Calculated properties

| formula | space group | case | functional | remark | result |
|---|---|---|---|---|---|
| ZnBe3Se4 | P-43m | V_Be center | r2SCAN with HSE06 band edges | - | no-phonon line energy for electron trapping by the defect in charge state -1 2.32 eV; Franck-Condon shift dFC for capture of an electron by a center of charge -1 0.29 eV; average vibrational quantum for electron capture by a centre of charge -1 47 meV; Huang–Rhys factor (lower bound) for electron capture in the -1 charge state 6.2; classical activation energy for non-radiative electron capture by a centre of charge -1 3.51 eV; Eem (radiative e⁻ capture, initial charge -1) 2.03 eV |
| cristobalite-like GeSe2 | I-42d | As_Ge center | DD-RSH-CAM | - | no-phonon line energy for hole trapping by the defect in charge state 0 1.55 eV; relaxation energy for hole capture in charge state 0 0.69 eV; avg. phonon energy (h⁺ capture at q = 0) 19 meV; lower bound to the Huang-Rhys S factor for hole capture at a centre in charge state 0 36.6; classical hole capture barrier (q = 0) 0.27 eV; emission peak energy for radiative hole capture in charge state 0 0.86 eV |
| PtS2 | R-3m | N_S center | r2SCAN+rVV10 with HSE06 band edges | - | no-phonon line energy for hole trapping by the defect in charge state -1 1.38 eV; relaxation energy for hole capture in charge state -1 0.25 eV; avg. phonon energy (h⁺ capture at q = -1) 50 meV; lower bound to the Huang-Rhys S factor for hole capture at a centre in charge state -1 5.0; classical hole capture barrier (q = -1) 1.28 eV; emission peak energy for radiative hole capture in charge state -1 1.13 eV |
| Rb2CuTaSe4 | Fddd | Se_i center | r2SCAN+rVV10 with HSE06 band edges | - | no-phonon line energy for hole trapping by the defect in charge state -1 2.33 eV; relaxation energy for hole capture in charge state -1 0.82 eV; avg. phonon energy (h⁺ capture at q = -1) 20 meV; lower bound to the Huang-Rhys S factor for hole capture at a centre in charge state -1 42.0; classical hole capture barrier (q = -1) 0.69 eV; emission peak energy for radiative hole capture in charge state -1 1.51 eV |
| NaBa4Sb3O12 | Im-3m | V_Na center | r2SCAN with HSE06 band edges | further charges may be stable | no-phonon line energy for electron trapping by the defect in charge state 0 2.90 eV; Franck-Condon shift dFC for capture of an electron by a center of charge 0 1.14 eV; average vibrational quantum for electron capture by a centre of charge 0 53 meV; Huang–Rhys factor (lower bound) for electron capture in the 0 charge state 21.5; classical activation energy for non-radiative electron capture by a centre of charge 0 0.68 eV; Eem (radiative e⁻ capture, initial charge 0) 1.76 eV |
| brannerite-type ZnV2O6 | - | Va_V center | r2SCAN with HSE06 band edges | further charges may be stable | no-phonon line energy for hole trapping by the defect in charge state -5 2.27 eV; relaxation energy for hole capture in charge state -5 0.51 eV; avg. phonon energy (h⁺ capture at q = -5) 52 meV; lower bound to the Huang-Rhys S factor for hole capture at a centre in charge state -5 9.8; classical hole capture barrier (q = -5) 1.54 eV; emission peak energy for radiative hole capture in charge state -5 1.76 eV |
| In2MoO6 | P4_2/mnm | F_O center, site 4f at 0.28 0.28 0 | r2SCAN with HSE06 band edges | further charges may be stable; Its formation energy is below zero at every Fermi level, so either the crystal takes up this defect in bulk, or a competing phase that would limit it isn't listed | no-phonon line energy for hole trapping by the defect in charge state 0 2.16 eV; relaxation energy for hole capture in charge state 0 0.61 eV; avg. phonon energy (h⁺ capture at q = 0) 80 meV; lower bound to the Huang-Rhys S factor for hole capture at a centre in charge state 0 7.6; classical hole capture barrier (q = 0) 0.99 eV; emission peak energy for radiative hole capture in charge state 0 1.55 eV |
| Ta3SBr7 | Cm | H_i center | r2SCAN+rVV10 with HSE06 band edges | - | no-phonon line energy for electron trapping by the defect in charge state +1 1.17 eV; Franck-Condon shift dFC for capture of an electron by a center of charge +1 0.27 eV; Eem (radiative e⁻ capture, initial charge +1) 0.90 eV; PL FWHM (300 K, electron capture, initial charge +1) 0.31 eV |
| CuAu-ordered InGaP2 | - | Ga_i center | hybrid DFT (HSE06) | further charges may be stable | no-phonon line energy for electron trapping by the defect in charge state +2 1.14 eV; Franck-Condon shift dFC for capture of an electron by a center of charge +2 0.18 eV; Eem (radiative e⁻ capture, initial charge +2) 0.96 eV; PL FWHM (300 K, electron capture, initial charge +2) 0.23 eV |
| Cu2CdGeTe2S2 | C2 | Ni_Cu center | r2SCAN with HSE06 band edges | - | no-phonon line energy for hole trapping by the defect in charge state 0 0.55 eV; relaxation energy for hole capture in charge state 0 0.12 eV; avg. phonon energy (h⁺ capture at q = 0) 19 meV; lower bound to the Huang-Rhys S factor for hole capture at a centre in charge state 0 6.2; classical hole capture barrier (q = 0) 0.41 eV; emission peak energy for radiative hole capture in charge state 0 0.43 eV |
| LuAG (Lu3Al5O12) | - | V_O center | r2SCAN with HSE06 band edges | further charges may be stable | no-phonon line energy for hole trapping by the defect in charge state +1 3.43 eV; relaxation energy for hole capture in charge state +1 1.78 eV; avg. phonon energy (h⁺ capture at q = +1) 50 meV; lower bound to the Huang-Rhys S factor for hole capture at a centre in charge state +1 35.7; classical hole capture barrier (q = +1) 0.38 eV; emission peak energy for radiative hole capture in charge state +1 1.65 eV |
| palmierite (K2Pb(SO4)2) | - | Ba_K center | r2SCAN with HSE06 band edges | further charges may be stable | no-phonon line energy for hole trapping by the defect in charge state 0 4.99 eV; relaxation energy for hole capture in charge state 0 1.40 eV; avg. phonon energy (h⁺ capture at q = 0) 52 meV; lower bound to the Huang-Rhys S factor for hole capture at a centre in charge state 0 27.0; classical hole capture barrier (q = 0) 2.31 eV; emission peak energy for radiative hole capture in charge state 0 3.59 eV |
| Al2GeSe | I-42d | Ge on Se's site | r2SCAN with HSE06 band edges | further charges may be stable | no-phonon line energy for hole trapping by the defect in charge state -2 1.08 eV; relaxation energy for hole capture in charge state -2 0.16 eV; avg. phonon energy (h⁺ capture at q = -2) 32 meV; lower bound to the Huang-Rhys S factor for hole capture at a centre in charge state -2 5.1; classical hole capture barrier (q = -2) 1.31 eV; emission peak energy for radiative hole capture in charge state -2 0.92 eV |
| Rb2NaAl6F21 | C2 | Al on Na's site | r2SCAN with HSE06 band edges | further charges may be stable; By its imaginary polar vibration the perfect crystal would distort at 0 K, and these numbers are for the undistorted form | no-phonon line energy for hole trapping by the defect in charge state 0 7.22 eV; relaxation energy for hole capture in charge state 0 2.35 eV; avg. phonon energy (h⁺ capture at q = 0) 48 meV; lower bound to the Huang-Rhys S factor for hole capture at a centre in charge state 0 48.6; classical hole capture barrier (q = 0) 2.52 eV; emission peak energy for radiative hole capture in charge state 0 4.87 eV |
| La3BO3N2 | Pnma | N_B center | r2SCAN with HSE06 band edges | further charges may be stable | no-phonon line energy for electron trapping by the defect in charge state +1 1.30 eV; Franck-Condon shift dFC for capture of an electron by a center of charge +1 1.08 eV; average vibrational quantum for electron capture by a centre of charge +1 83 meV; Huang–Rhys factor (lower bound) for electron capture in the +1 charge state 13.0; classical activation energy for non-radiative electron capture by a centre of charge +1 0.01 eV |
| Ba3(VO)2(PO4)4 | P-1 | N_O center, site 2i at 0.05 0.48 0.13 | r2SCAN with HSE06 band edges | - | no-phonon line energy for hole trapping by the defect in charge state -1 2.07 eV; relaxation energy for hole capture in charge state -1 1.00 eV; avg. phonon energy (h⁺ capture at q = -1) 71 meV; lower bound to the Huang-Rhys S factor for hole capture at a centre in charge state -1 14.0; classical hole capture barrier (q = -1) 0.29 eV; emission peak energy for radiative hole capture in charge state -1 1.07 eV |